Simulation summary

Ti2NiIrCu2Al2 (P-4m2) by r²SCAN → Fermi-level DOS including spin-orbit effects 0.62 per eV per atom, SOC-corrected cohesive energy 5.00 eV atom⁻¹